BaRh4S8 in #12
functional: r2SCAN
bulk modulus: 107 GPa